According to r2SCAN+rVV10, a film of Gd2BiO2 (101) on AlGaN2 (100) [wurtzite (11-20)] has a shortest distance across the interface of 1.76 Å and an interface dipole of -1.29 eV.